Bi<sub>3</sub>Al<sub>5</sub>O<sub>12</sub> [Ia-3d] was studied in r2SCAN shifted to the HSE06 gap with spin–orbit coupling, where its long-wavelength refractive index equals 2.16, its high-frequency dielectric constant equals 4.68, its optical constant n at 589 nm equals 2.24, its Abbe coefficient equals 20, its photon energy at which the direct absorption coefficient reaches 1 μm⁻¹ equals 3.99 eV and its calculated excess of the optical onset over the energy gap equals 0.16 eV. Within HSE12s+SOC, BaCu<sub>4</sub>As<sub>2</sub> [Cmmm] (biaxially strained by +2.4% in the (100) plane, cell otherwise fixed) (remark: doubtful) is found to have a strain energy of 9.330 meV/atom. YVF<sub>5</sub> [C2/c] was studied in r2SCAN+U, where its stiffness coefficient c<sub>44</sub> equals 36.2 GPa, its stiffness coefficient c<sub>55</sub> equals 68.2 GPa, its stiffness coefficient c<sub>66</sub> equals 17.3 GPa, its stiffness coefficient c<sub>15</sub> equals 73.7 GPa, its stiffness coefficient c<sub>25</sub> equals -26.5 GPa and its stiffness coefficient c<sub>35</sub> equals -24.3 GPa. SrSb [P6<sub>3</sub>/mmc] was studied in PBEsol, where its frequency of the lowest Γ-point optical mode (negative values denote imaginary frequencies) equals -103.2 cm-1. Within HSE06 with r2SCAN's spin-orbit shift, a bilayer with CH on top of PtSeTe is found to have a calculated band gap of PtSeTe of 1.13 eV and a calculated band gap of CH of 4.32 eV. The fluorine vacancy in fluorite calcium fluoride was studied in DD-RSH-CAM, where its zero-phonon line for hole capture in charge state 0 equals 10.43 eV, its lattice relaxation energy for hole capture by the 0 charge state equals 1.99 eV, its avg. phonon energy (h⁺ capture at q = 0) equals 40 meV, its lower limit of the Huang-Rhys parameter for hole capture at q = 0 equals 49.8, its classical barrier for nonradiative hole capture in charge state 0 equals 8.94 eV and its emission peak energy for radiative hole capture in charge state 0 equals 8.44 eV. Within r²SCAN, CeFe4As12 [Im-3] is found to have a V/N of 16.6 A^3/atom. Within r²SCAN, AgAsSe<sub>2</sub> [P4mm] is found to have a σ<sub>abs</sub>/V for a small spherical nanoparticle in water at λ = 400–700 nm of 18 μm²/μm³ and a σ<sub>abs</sub>/V for a small spherical nanoparticle in water at λ = 700–1350 nm of 2.7 μm²/μm³. Mg<sub>4</sub>HfPd<sub>15</sub> [P4/mmm] was studied in r²SCAN, where its ΔH<sub>f</sub> equals -0.55 eV atom⁻¹. SrMnP<sub>2</sub>O<sub>7</sub> (strontium manganese pyrophosphate) [P2<sub>1</sub>/c] (evaluated at temperature T = 300 K) was studied in r2SCAN+U, where its 50% thermal conductivity accumulation frequency equals 52 cm-1 and its 90% thermal conductivity accumulation frequency equals 135 cm-1. Y7O6F9 [C2] was studied in r²SCAN, where its electron effective mass m* equals 2.40 m_e. RbPaVO<sub>5</sub> [C2/c] was studied in r²SCAN, where its b-axis electron effective mass equals 2.5 m_e, its electron effective mass at 13° from the normal to the bc plane equals 2.9 m_e and its effective electron mass at 13° to the c direction equals 7.3 m_e. Within r²SCAN, ordered PbZr<sub>0.5</sub>Ti<sub>0.5</sub>O<sub>3</sub> [Cm] is found to have a largest component of the Pockels tensor of 30.2 pm/V, a largest product of the cubed refractive index and the Pockels coefficient of 404 pm/V and a maximum n³r/ε with ε along the applied field of 7.33 pm/V. Within r²SCAN, ordered Ta<sub>0.75</sub>Nb<sub>0.25</sub>S<sub>2</sub> [Imm2] is found to have a minimum plasma energy over polarizations of 1.09 eV, a second-largest principal plasma energy ħω_p as a fraction of the largest of 0.87, a flat-surface solar absorptance of 69 %, a plasmonic figure of merit −ε′/ε″ at 1064 nm of 0.00, a R(1064 nm) of 18 % and a reflectance difference between polarizations at 1064 nm of 13 points. the Cu(100)/1L-antimonene junction was studied in r2SCAN+rVV10, where its energy per unit area to separate the interface into unrelaxed slabs equals 1.27 J/m², its monolayer–substrate separation equals 2.32 angstrom, its work function Φ of the contact equals 4.67 eV and its VL shift on addition of the two-dimensional layer equals -0.403 eV. Holes in C10H26IKN2O6 [P-1] was studied in r2SCAN with spin–orbit coupling (remark: The holes are so heavy that they may hop rather than move in bands, which the calculation assumes), where its thermopower at 300 K for a doping level of 1e+18 cm⁻³ equals 731 μV K⁻¹, its thermopower at 300 K for a doping level of 1e+19 cm⁻³ equals 532 μV K⁻¹, its thermopower at 300 K for a doping level of 1e+20 cm⁻³ equals 334 μV K⁻¹ and its thermopower at 300 K for a doping level of 1e+21 cm⁻³ equals 140 μV K⁻¹. TiRhSi [Pnma] was studied in r²SCAN, where its ΔH<sub>f</sub> equals -1.03 eV atom⁻¹. Within r2SCAN+rVV10, Y8SnBi3Te4 [R-3m] is found to have a σ<sub>abs</sub>/V for a small spherical nanoparticle in water at λ = 400–700 nm of 13 μm²/μm³ and a σ<sub>abs</sub>/V for a small spherical nanoparticle in water at λ = 700–1350 nm of 11 μm²/μm³. Ba<sub>4</sub>Pb<sub>2</sub>Zn<sub>4</sub>B<sub>14</sub>O<sub>31</sub> [P1] was studied in r²SCAN, where its electron effective mass m* equals 1.20 m_e. C<sub>10</sub>H<sub>7</sub>BrN<sub>2</sub>O<sub>2</sub> [P-1] was studied in r2SCAN+rVV10, where its stiffness coefficient c<sub>45</sub> equals -4.4 GPa, its stiffness coefficient c<sub>46</sub> equals 2.3 GPa and its stiffness coefficient c<sub>56</sub> equals -1.9 GPa. Cs<sub>3</sub>Y<sub>2</sub>ThS<sub>6</sub> [C2/m] was studied in r2SCAN+rVV10, where its V/N equals 29.1 A^3/atom. Within r²SCAN, Ta<sub>2</sub>CoP [Amm2] is found to have a mean Ta Bader volume of 14.1 Å³, a mean Co Bader volume of 12.7 Å³ and a mean P Bader volume of 16.0 Å³. Within r2SCAN+rVV10, amorphous Hf50Sc50 oxide (remark: a learned potential made the glass) is found to have a high-frequency dielectric constant of 4.37 and an ε<sub>s</sub> of 20.4. Within r2SCAN+rVV10, RbAgPuSeS2 [P21/m] is found to have a V/N of 27.3 A^3/atom. R-3m Pt<sub>3</sub>Te<sub>4</sub>(0001) deposited on Pnma GeS(100) was studied in r2SCAN+rVV10 (remark: this method failed a lab check: work of separation), where its work of separation (WoS) equals 0.383 J/m². Na<sub>4</sub>CdGe<sub>2</sub>Se<sub>6</sub> [C2] was studied in r²SCAN, where its convex hull distance ΔE<sub>hull</sub> equals 1 meV/atom, its cohesive energy (E<sub>coh</sub>) equals 3.11 eV atom⁻¹ and its density ρ equals 4.25 g/cc. Within r²SCAN, Pu<sub>5</sub>Si<sub>3</sub> [I4/mcm] is found to have a plutonium 6d density of states at the Fermi energy per eV per plutonium atom of 0.19, a plutonium 5f density of states at the Fermi energy per eV per plutonium atom of 1.42 and a silicon 3p density of states at the Fermi energy per eV per silicon atom of 0.10. Within PBEsol, substitutional germanium on the vanadium site in α-vanadia (1 of 8 replaced) is found to have a net spin magnetization integrated over the cell of 1 Bohr magnetons and a highest spin moment of any atom of 0.628 Bohr magnetons. Within r2SCAN+D3(BJ)-ATM, Ba<sub>3</sub>HfZrTiO<sub>9</sub> [P3m1] is found to have a hole effective mass (harmonic mean over directions) of 1.259 m_e and a Γ-point frequency of the computational cell's topmost phonon branch of 796.0 cm-1. the (110) Fe<sub>6</sub>PtPdNi<sub>2</sub> surface [P4mm] (film 3.7 angstroms in thickness) was studied in AM05, where its magnetic moment per atom equals 2.02 μ_B/atom. Within HSE06, W<sub>2</sub>Ru<sub>7</sub>Ni [P3m1] is found to have a calculated band gap of 0.00 eV. Within r2SCAN+rVV10, R-3m RbHoO<sub>2</sub>(10-14) deposited on P4<sub>2</sub>/mnm GeO<sub>2</sub>(110) is found to have a work of separation (WoS) of 1.22 J/m², a smallest cross-interface atomic separation of 1.76 angstrom and an interfacial dipole of -3.42 eV.